First-principles data

When zinc-blende Ge₀.₅Si₀.₅ (space group F4̄3m, no. 216) is calculated with derived from r²SCAN and from the RPA on formation and cohesion (on r²SCAN's orbitals), the random-phase approximation energy of formation relative to the DFT value is -0.013 eV/atom.